DFT results

* La2Ni4ZnSb3 (P-4m2): DFT-r2SCAN occupation n_3d per Zn atom 10, band center ε_3d − EF of occupied Zn states -7.35 eV, occupation n_5s per Sb atom 1.5, band center ε_5s − EF of occupied Sb states -10.18 eV, occupation n_5p per Sb atom 3.7, band center ε_5p − EF of occupied Sb states -3.65 eV
* CaSn3S4 (Cmmm): DFT-r2SCAN occupation n_5s per Sn atom 1.9, band center ε_5s − EF of occupied Sn states -6.43 eV, occupation n_5p per Sn atom 1.6, occupation n_3p per S atom 4.8, band center ε_3p − EF of occupied S states -3.91 eV
* Y2Ni17 (P63/mmc): DFT-r2SCAN occupation n_4d per Y atom 2.3, band center ε_4d − EF of occupied Y states -2.91 eV, occupation n_3d per Ni atom 8.8, band center ε_3d − EF of occupied Ni states -2.19 eV
* C3H7CdNO6 (Pna21): r2SCAN+rVV10 occupation n_2p per N atom 4.2, nitrogen 2p band centre (filled states only, valence band top at zero) -6.90 eV, occupation n_1s per H atom 0.6, hydrogen 1s band centre (filled states only, valence band top at zero) -6.21 eV, occupation n_4d per Cd atom 10, cadmium 4d band centre (filled states only, valence band top at zero) -5.66 eV
* Cu4Sn7S16 (R3m): DFT-r2SCAN occupation n_3d per Cu atom 9.7, copper 3d band centre (filled states only, valence band top at zero) -2.08 eV, occupation n_5s per Sn atom 1.2, tin 5s band centre (filled states only, valence band top at zero) -8.92 eV, occupation n_5p per Sn atom 2.0, occupation n_3p per S atom 4.6
* VRuRh4 (Cmmm): DFT-r2SCAN occupation n_3d per V atom 3.7, band center ε_3d − EF of occupied V states -2.23 eV, occupation n_4d per Ru atom 7.2, band center ε_4d − EF of occupied Ru states -2.93 eV, occupation n_4d per Rh atom 8.2, band center ε_4d − EF of occupied Rh states -2.96 eV
* BaPd2Ga2Al (Cmcm): DFT-r2SCAN occupation n_4p per Ga atom 2.3, band center ε_4p − EF of occupied Ga states -2.74 eV, occupation n_3p per Al atom 2.3, band center ε_3p − EF of occupied Al states -3.37 eV
* Ca2CuAuSb2 (Pm): DFT-r2SCAN occupation n_3d per Cu atom 9.8, band center ε_3d − EF of occupied Cu states -3.48 eV, occupation n_5d per Au atom 9.8, band center ε_5d − EF of occupied Au states -5.35 eV, occupation n_5s per Sb atom 1.8, band center ε_5s − EF of occupied Sb states -9.89 eV
* C8H8I2NO2Rh (P-1): r2SCAN+rVV10 occupation n_2p per C atom 2.6, carbon 2p band centre (filled states only, valence band top at zero) -5.74 eV, occupation n_2p per O atom 4.4, oxygen 2p band centre (filled states only, valence band top at zero) -6.42 eV, occupation n_5p per I atom 5.5, iodine 5p band centre (filled states only, valence band top at zero) -1.04 eV
* orthorhombic antimony triselenide (Pnma): r2SCAN+rVV10 occupation n_5s per Sb atom 1.8, antimony 5s band centre (filled states only, valence band top at zero) -8.71 eV, occupation n_5p per Sb atom 2.6, occupation n_4p per Se atom 4.4, selenium 4p band centre (filled states only, valence band top at zero) -2.58 eV
* YNiAl4Ge2 (R-3m): DFT-r2SCAN occupation n_4d per Y atom 2.0, band center ε_4d − EF of occupied Y states -2.75 eV, occupation n_3d per Ni atom 8.9, band center ε_3d − EF of occupied Ni states -2.48 eV, occupation n_3p per Al atom 2.0, band center ε_3p − EF of occupied Al states -3.90 eV
* In2Al4O9 (P-3c1): DFT-r2SCAN occupation n_5s per In atom 0.5, indium 5s band centre (filled states only, valence band top at zero) -4.92 eV, occupation n_5p per In atom 0.7, indium 5p band centre (filled states only, valence band top at zero) -3.31 eV, occupation n_3p per Al atom 0.7, aluminum 3p band centre (filled states only, valence band top at zero) -3.59 eV
* GeV4Te4S4 (F-43m): DFT-r2SCAN occupation n_4s per Ge atom 1.4, germanium 4s band centre (filled states only, valence band top at zero) -9.71 eV, occupation n_4p per Ge atom 2.5, occupation n_3d per V atom 3.8, vanadium 3d band centre (filled states only, valence band top at zero) -1.80 eV, occupation n_5s per Te atom 1.8
* Co2Ni2Ga (R-3m): DFT-r2SCAN occupation n_4p per Ga atom 2.8, band center ε_4p − EF of occupied Ga states -4.22 eV
* Co2Zn3Ga7 (C2/c): DFT-r2SCAN occupation n_4p per Ga atom 2.3, band center ε_4p − EF of occupied Ga states -4.10 eV
* C23H45N3O3 (P1): r2SCAN+rVV10 occupation n_2p per N atom 3.8, nitrogen 2p band centre (filled states only, valence band top at zero) -4.81 eV